DFT results

| formula | space group | method | energy above competing phases [meV/atom] |
|---|---|---|---|
| Mn₇K₆Sb₃O₁₈ | P1̄ | r2SCAN+U | 17 |